DFT results

| compound | space group | functional | magnetic moment per atom [μB per atom] |
|---|---|---|---|
| SrCaAl | Pnma | r2SCAN | 0.0 |
| Li3Fe2As3O8 | Pm | r2SCAN+U | 0.0 |
| Th3SnC | Pm-3m | r2SCAN | 0.0 |
| BiAsBr5Cl | P-1 | PBE+D3 | 0.0 |
| BiCdO2Br | Cmcm | r2SCAN | 0.0 |
| Föppl-structure Li2O2 | - | HSE06 | 0.0 |
| HfIr | I-43m | r2SCAN | 0.0 |
| KBaBiTeO6 | P4/nmm | HSE06 | 0.0 |